Compound, Symmetry, System, Method, Remark, Result
Zn2GeVAs4, I-42m, on the lattice of Zn2GeSiAs4, PBEsol+DMFT, -, Sommerfeld parameter γ 22.504 mJ/(mol K²)
CaTiLa metallic glass (atomic ratio Ca:Ti:La = 68:20:12), -, -, r²SCAN, a learned potential made the glass; the alloy has partly unmixed; some cells are partly ordered, phonon entropy Sph (T = 300 K) 5.11 k_B per atom; zero-point energy per atom 22.3 meV per atom